Task: estimate the DFT-r2SCAN result for Cr3TlS5 in C2/m.
Answer: incompressibility 58 GPa

Task: estimate the PET-OMat-S (machine-learned potential) result for Ti2AgAl3 in Cmmm (+1.5% biaxial strain in the (010) plane).
Answer: ΔE vs. the undeformed cell 4.139 meV/atom and average in-plane stress (tensile positive) 2.503 GPa

Q: What does HSE06+D3 give for a neutral S vacancy in Mo3Po2S4 in Cmcm?
A: The ΔM_tot per vacancy is 0.00 μB.

Task: estimate the DFT-r2SCAN result for Tc3Sr4O10 in I4/mmm.
Answer: net magnetization 0.00 Bohr magnetons per atom

Task: estimate the DFT-PBEsol result for a (010) film of TaIr2 (about 12 Å thick, with Co for the outermost Ir).
Answer: net magnetization 0.09 Bohr magnetons per atom

Q: What does DFT-r2SCAN give for Mg2CuK3F9 in C2/m?
A: The E_form is -3.17 eV per atom.

Task: estimate the DFT-r2SCAN result for the Mo2ThSi2C(001) surface in P4/mmm.
Answer: surface energy 1.80 J/m²

Q: What does r2SCAN+rVV10 with HSE06 band edges give for a N dopant on a S site in InAgTeS in Cc?
A: The (0/-) defect level above the top of the valence band is 0.04 eV and the (0/-) defect level below the bottom of the conduction band is 1.11 eV.